Computed values

r2SCAN+U predicts that lithium nickel oxide (Cc) has a volume of the unit cell (16 atoms) of 135.7 Å³.
PBEsol gives intermetallic Fe₇Co (Fm-3m) (remark: doubtful) a volume of the unit cell of 321.1 Å³ and a number of formula units Z of 4.
PBEsol predicts that indium(I) bromide (Cmcm) has a volume of the unit cell of 242.1 Å³ and a number of formula units Z of 4.
PBEsol predicts that magnesium metavanadate (P-31m) has a volume of the unit cell (9 atoms) of 90.72 Å³.
r2SCAN gives intermetallic Y₃Ir₂PdSn₃ (P-62m) a volume of the unit cell (Z = 1) of 190.8 Å³.
r2SCAN gives Mg₂CuInSe₄ (magnesium copper indium selenide) (Cm) a volume of the unit cell of 407.2 Å³, a number of formula units Z of 2 and a volume per atom of 25.45 Å³.
r2SCAN+D4 predicts that C₅H₁₀O₃Se₂ (P1) has a volume of the unit cell (20 atoms) of 208.2 Å³.
r2SCAN gives LiTiO(BO₃) (Pnma) a volume of the unit cell (Z = 4) of 266.6 Å³ and a volume per atom of 9.520 Å³.
r2SCAN gives NiIr₂Ge₃ (nickel iridium germanide) (R-3c) a volume of the unit cell (hexagonal axes, Z = 6) of 560.2 Å³.
r2SCAN gives ScAu3 (P63/mmc) a volume of the unit cell (8 atoms) of 145.1 Å³.
r2SCAN gives Nb2Te (C2/m) a volume of the unit cell of 502.6 Å³ and a number of formula units Z of 8.
r2SCAN predicts that Sr2MgH6 (P-3m1) has a volume of the unit cell of 108.5 Å³, a number of atoms in the cell of 9 and a volume per atom of 12.06 Å³.
r2SCAN gives calcium zirconium sulfide (R-3) a volume of the unit cell (hexagonal axes) of 719.1 Å³ and a number of formula units Z of 6.
PBEsol gives intermetallic CePt (Cmcm) a volume of the unit cell of 180.1 Å³, a number of formula units Z of 4 and a volume per atom of 22.51 Å³.
r2SCAN predicts that Li2Sr3Y2Mg11N12 (C2/m) has a volume of the unit cell of 788.4 Å³ and a number of formula units Z of 2.
PBE gives In₂GaAlP₄ (indium gallium aluminum phosphide) (P3m1) a volume of the unit cell of 189.0 Å³ and a number of formula units Z of 1.
r2SCAN predicts that K₂Ca₄USi₄O₁₆ (P-1) has a volume of the unit cell of 391.2 Å³ and a number of atoms in the cell of 27.
PBEsol predicts that In₂Al₃N₂Sb₃ (R3m) has a volume of the unit cell (hexagonal axes) of 679.9 Å³ and a number of atoms in the cell of 30.
MACE-MPA-0 (machine-learned potential) gives Mn₄FeRu₃Ni₄Sn₄ (P-43m) a volume of the unit cell (16 atoms) of 232.7 Å³.
SCAN+rVV10 predicts that lithium orthotantalate (Pm) (remark: doubtful: the cell isn't fully relaxed) has a volume of the unit cell (8 atoms) of 92.90 Å³.
r2SCAN gives Ni2P3S (Pm) a volume of the unit cell of 84.54 Å³, a number of formula units Z of 1 and a volume per atom of 14.09 Å³.
PBEsol gives Hf₃Ni₂Si₃ (hafnium nickel silicide) (Cmcm) a volume of the unit cell of 475.8 Å³ and a number of atoms in the cell of 32.
r2SCAN predicts that Cd2HgTe3 (Cmc21) has a volume of the unit cell of 849.2 Å³, a number of atoms in the cell of 24 and a volume per atom of 35.38 Å³.
PBE predicts that Gd₄CH₂Se₃ (P6₃/mmc) has a volume of the unit cell (Z = 2) of 376.8 Å³.
HSE06 gives intermetallic Ag₇Au (C2/m) a volume of the unit cell of 283.0 Å³ and a number of formula units Z of 2.
r2SCAN+rVV10 gives K₄BeP₂ (potassium beryllium phosphide) (R-3m) a volume of the unit cell (hexagonal axes, Z = 3) of 663.2 Å³.
r2SCAN predicts that C16 Zr2Ni (I4/mcm) has a volume of the unit cell (Z = 4) of 219.7 Å³ and a volume per atom of 18.31 Å³.
PBE gives Sr₂InFeSi₂ (strontium indium iron silicide) (Pnma) a volume of the unit cell of 582.5 Å³ and a number of atoms in the cell of 24.
PET-MAD-S 1.6+D3(BJ) (machine-learned potential) gives ordered In₀.₂Ga₀.₈Sb (R3m) a volume of the unit cell (hexagonal axes, 30 atoms) of 888.0 Å³.
WC gives L12 lanthanum tristannide a volume of the unit cell (Z = 1) of 106.4 Å³.
LDA gives bcc tungsten a volume of the unit cell (2 atoms) of 30.82 Å³.
PBEsol predicts that intermetallic Ru₇Mo₃ (P-6m2) has a volume of the unit cell (Z = 1) of 139.2 Å³.